{"formula": "PrRhZn", "sg": "Pnma, #62", "xc": "DFT-r2SCAN", "elastic constant (C11) [GPa]": 117, "elastic constant (C12) [GPa]": 88.7, "elastic constant (C13) [GPa]": 70.8, "elastic constant (C22) [GPa]": 133, "elastic constant (C23) [GPa]": 80.8, "elastic constant (C33) [GPa]": 131}
{"formula": "CaFe4Al8", "sg": "I4/mmm", "xc": "DFT-r2SCAN", "rms displacement along one axis at 298 K (Ca) [Å]": 0.076, "rms displacement along one axis at 298 K (Fe) [Å]": 0.065, "rms displacement along one axis at 298 K (Al) [Å]": 0.077}
{"formula": "ZnMnSnO4", "sg": "Imma, #74", "xc": "r2SCAN+U", "distance to the next valence band of its spin [eV]": 0.00}
{"formula": "Sr2Pd6InSb", "sg": "C2/m, #12", "xc": "DFT-r2SCAN", "electrons per atom (filled shells, Sb 5s)": 1.6, "band centre from the Fermi level (filled shells, Sb 5s) [eV]": -10.20, "electrons per atom (filled shells, Sb 5p)": 3.6, "band centre from the Fermi level (filled shells, Sb 5p) [eV]": -3.54}
{"formula": "HfZr2Se6", "sg": "P-3m1, #164", "xc": "r2SCAN+rVV10", "remark": "without LO-TO splitting", "highest zone-center phonon frequency [cm⁻¹]": 267}
{"formula": "ThPt", "sg": "Cmcm, #63", "xc": "DFT-PBEsol", "net magnetic moment [μB per atom]": 0.00}
{"formula": "low clinoenstatite MgSiO3", "case": "hole transport", "xc": "r2SCAN + SOC", "remark": "The holes are so heavy that they may hop rather than move in bands, which the calculation assumes", "highest power factor over relaxation time (300 K) [×10¹⁰ W/(m K² s)]": 6.0, "highest power factor over relaxation time (600 K) [×10¹⁰ W/(m K² s)]": 8.7, "highest power factor over relaxation time (900 K) [×10¹⁰ W/(m K² s)]": 8.7}
{"formula": "SrHgPb", "sg": "Cmc2_1, #36", "xc": "DFT-HSE06", "density of states within about 0.4 eV of the Fermi level [states/eV per atom]": 0.182}
{"formula": "P42/mnm TaO2(100) on I4/mmm Sr4As2O(001)", "xc": "r2SCAN+rVV10", "shortest distance across [Å]": 2.33, "interface dipole [eV]": 1.56}
{"formula": "Sr5Pt2Sn", "sg": "I4/mcm, #140", "xc": "DFT-r2SCAN", "plasma frequency [eV]": 1.78, "rms Fermi velocity [×10⁵ m/s]": 2.85, "resistivity times mean free path [×10⁻¹⁶ Ω m²]": 46.7, "lowest plasma frequency [eV]": 1.75, "highest plasma frequency [eV]": 1.80, "resistivity times mean free path along best axis [×10⁻¹⁶ Ω m²]": 46.5}
{"formula": "Au3Cd5", "sg": "I4/mcm, #140", "xc": "DFT-r2SCAN", "mean Bader charge (Au) [e]": -0.73, "mean Bader charge (Cd) [e]": 0.44}
{"formula": "BaAu4SnSb2", "sg": "P4/mmm, #123", "xc": "r2SCAN+rVV10", "mean Bader basin volume (Ba) [Å³]": 27.1, "mean Bader basin volume (Au) [Å³]": 25.3, "mean Bader basin volume (Sn) [Å³]": 18.8, "mean Bader basin volume (Sb) [Å³]": 26.4}